DFT results

Compound  Space group  Theory  Result
intermetallic NbCu₂Co  P4/mmm  DFT-r2SCAN  conventional cell volume (4 atoms) 51.34 Å³
intermetallic LiIn  Pm3̄m  PBE+D3(BJ)  conventional cell volume 36.58 Å³; number of atoms in the cell 2